Simulation summary

Task: estimate the SevenNet-l3i5 (machine-learned potential) result for the copper scandium telluride CuScTe2 (space group I-42d).
Answer: cell volume (Z = 4) 495.5 Å³

Q: What does r2SCAN give for intermetallic InNiSn (space group P4/nmm)?
A: The cell volume is 116.3 Å³, the number of formula units Z is 2 and the volume per atom is 19.38 Å³.

Task: estimate the r2SCAN result for intermetallic Zr6OsIn2 (space group P-62m).
Answer: cell volume 199.2 Å³ and number of formula units Z 1

Q: What does PBE give for antiperovskite Ca3PbO (space group Pm-3m)?
A: The cell volume (Z = 1) is 118.3 Å³.

Task: estimate the PBEsol result for the titanium chromium carbide TiCrC2 (space group R3m).
Answer: cell volume (hexagonal axes) 108.4 Å³ and number of atoms in the cell 12

Task: estimate the PET-OMAD-S (machine-learned potential) result for Ca6AuAg (space group I4/mmm).
Answer: cell volume 507.1 Å³ and number of atoms in the cell 16

Task: estimate the r2SCAN result for the rubidium tin fluoride RbSnF3 (space group R3m).
Answer: cell volume (hexagonal axes, 15 atoms) 321.8 Å³

Q: What does PBEsol give for In2AlP2As (space group I4/mmm)?
A: The cell volume (Z = 2) is 235.3 Å³.

Task: estimate the r2SCAN result for Ag2GaBS4 (space group I-4).
Answer: cell volume (16 atoms) 300.3 Å³

Task: estimate the PET-MAD-S 1.6+D3(BJ) (machine-learned potential) result for the indium gallium aluminum nitride In2GaAl3N6 (space group Cm).
Answer: cell volume 288.4 Å³, number of atoms in the cell 24 and volume per atom 12.02 Å³

Task: estimate the r2SCAN+rVV10 result for the titanium tungsten oxide Ti13W2O32 (space group C2).
Answer: cell volume 1077 Å³ and number of formula units Z 2

Q: What does HISS+SOC give for IrCoGeSi (space group Pmn21)?
A: The cell volume (Z = 2) is 104.5 Å³.

Task: estimate the PET-OMat-S (machine-learned potential) result for intermetallic Sr2Rh2Ru (space group Immm).
Answer: cell volume (10 atoms) 227.6 Å³

Task: estimate the PBE+D3(BJ) result for GaB5N5P (space group P3m1).
Answer: cell volume (Z = 1) 111.3 Å³

Task: estimate the PBEsol result for the terbium aluminum phosphide Tb16AlP15 (space group Im-3m).
Answer: cell volume (Z = 2) 1432 Å³

Task: estimate the r2SCAN0 result for KIn(TeO3)2 (space group Pnma).
Answer: cell volume (40 atoms) 641.6 Å³

Task: estimate the r2SCAN result for MgCdIr2Rh2Al2 (space group P-4m2).
Answer: cell volume 115.4 Å³, number of formula units Z 1 and volume per atom 14.42 Å³

Task: estimate the r2SCAN result for LaFe2As2 (space group I4/mmm).
Answer: cell volume 189.1 Å³ and number of atoms in the cell 10

Task: estimate the r2SCAN result for Zr(PO4)F (space group C2/c).
Answer: cell volume (28 atoms) 388.4 Å³

Q: What does SCAN give for PbHfSe3 (space group Amm2)?
A: The cell volume is 287.0 Å³, the number of formula units Z is 2 and the volume per atom is 28.70 Å³.

Q: What does PBEsol give for PbSi4C (space group Imm2)?
A: The cell volume is 228.2 Å³, the number of atoms in the cell is 12 and the volume per atom is 19.02 Å³.

Task: estimate the vdW-DF2 result for α-Fe2O3 (space group R-3c).
Answer: cell volume (hexagonal axes, Z = 6) 318.9 Å³

Q: What does PET-OMat-S (machine-learned potential) give for GaAl2Sb3 (space group P3m1)?
A: The cell volume (Z = 1) is 180.9 Å³.

Task: estimate the PET-MAD-S 1.6 (machine-learned potential) result for Cu2HgGeTe2SSe (space group Cm).
Answer: cell volume 400.9 Å³ and number of formula units Z 2